## Cd4SeS3 (space group Pmn21)
r2SCAN+rVV10 results
magnetic moment: 0.00 μB per formula unit

## CaCoO2 (space group P4/mmm)
PBE results
remark: another spin order may be lower
net magnetisation: 2.03 μB per formula unit